Calculated properties

Within DFT-r2SCAN, Ca2AlO3F (space group P4/nmm) is found to have a bulk modulus of 134 GPa.
Within DFT-r2SCAN, orthorhombic intermetallic Ru3IrGa4 (space group #47) is found to have a bulk modulus of 231 GPa.